DFT results

## Mo2BaF8 in Immm
hybrid DFT (HSE06) results
ε_inf: 2.56
refr. index: 1.60
linear birefringence: 0.111
reflectivity below the band gap: 0.053
optical polarizability: 13.2 Å³ per formula unit

## Ba3Sc2Ge4O14 in C2
DFT (r2SCAN) results
elastic stiffness C44: 44.8 GPa
elastic stiffness C55: 50.7 GPa
elastic stiffness C66: 44.3 GPa
elastic stiffness C15: -1.4 GPa
elastic stiffness C25: -14.3 GPa
elastic stiffness C35: -3.4 GPa

## SrCo2GeAs in I4mm
r2SCAN+SOC results
Co orbital moment for magnetization along [110]: 0.057 μ_B

## Pt3BaAs3 in Pm-3n
DFT (r2SCAN) results
first-neighbor distance r(Pt–As): 2.43 Å
first-neighbor distance r(Ba–Pt): 3.85 Å

## TlKO2 in R-3m, Cd substituting for Tl, substituted fraction x = 1/13
DFT (r2SCAN) results
energy of substitution: 0.6 eV

## cubic lead scandium tantalum oxide in Fm-3m, gap: G0W0
MPB, on r2SCAN with the gap of G0W0@r2SCAN results
shortest wavelength with anomalous dispersion in a waveguide: 609 nm

## Al3FeSr2O8 in P2_1
r2SCAN+U results
average on-site force constant of Sr: 103 N/m
average on-site force constant of Fe: 383 N/m
average on-site force constant of Al: 460 N/m
average on-site force constant of O: 253 N/m

## Ir3CoV4 in I4/mmm
DFT (r2SCAN) results
d ln M/d ln V: 4.31
incompressibility K: 247 GPa

## A15 BiNb3
DFT (r2SCAN) results
unscreened intraband plasma energy: 2.21 eV
lowest plasmon energy ħω_pl: 19.89 eV
solar absorptivity of the opaque material: 40 %
T_lum (film thickness 10 nm): 14 %
average imaginary part of the interband relative permittivity (800–2500 nm): 48

## In3Au3Sr (010) in Pmmn, In termination above Au
DFT (r2SCAN) results
electron work function: 4.3 eV

## titanium(IV) bromide (TiBr4) in Pa-3
RPBE results
remark: it relaxed far from the starting structure
formation energy: -1.3 eV atom⁻¹
expt.: formation enthalpy -616.7 kJ/mol (298 K)

## GaGeSe in P-3m1
hybrid DFT (HSE06) results
n-type Fermi surface complexity factor N_v*K* from HSE06: 0.9
effective mass m* of electrons along the axis of smallest mass from the HSE06 hybrid functional: 0.12 m0
HSE06 electron effective mass along the heaviest direction: 0.14 m0
smallest HSE06-calculated vertical energy difference between the electron band and the next band near the CB edge: 1.05 eV
assured HSE06 conduction-band complexity factor: 0.9
assured m*_DOS,e (HSE06): 0.13 m0